Simulation summary

crystal	space group	case	theory	result
BaNiF6	R-3m, rhombohedral	-	r2SCAN+U	energy above hull 0.0 meV/atom; density 4.78 g/cm³
CdCl2-type NiO2	-	negative charge carriers (e⁻)	HSE06 + SOC	highest power factor over relaxation time (300 K) 25 ×10¹⁰ W/(m K² s); highest power factor over relaxation time (600 K) 63 ×10¹⁰ W/(m K² s); highest power factor over relaxation time (900 K) 96 ×10¹⁰ W/(m K² s)